* C12H24N10O8Zn (space group P-1): r2SCAN+rVV10 unit-cell volume (Z = 1) 493.9 Å³